Calculated properties

At the PET-OMat-S (machine-learned potential) level, neutral interstitial Rb in Ca1 Rb2 S4 Zn2 [C2/m] (36-atom cell, from the pure elements) shows a defect formation energy of 1.3 eV.
At the r2SCAN+U level, Ca1 Cr3 O13 P3 [P2$_1$/m] shows an effective density of valence states at 300 K of 5.2e+20 per cm³, a distance to the next valence band of its spin of 0.80 eV and a distance to the valence top of the other spin of 0.57 eV.